At the HSE level, neutral Li in an interstitial position in Sn2Zn3CdO8 [R-3m] (28-atom supercell) shows a calculated widest band gap in the vicinity of the Fermi level of 1.585 eV and a calculated HOMO-LUMO gap of 0.000 eV.
According to MS1, ZrNaRb2OF5 [I4mm] (remark: doubtful: the cell isn't fully relaxed) has a calculated widest band gap in the vicinity of the Fermi level of 5.601 eV and a calculated HOMO-LUMO gap of 5.601 eV.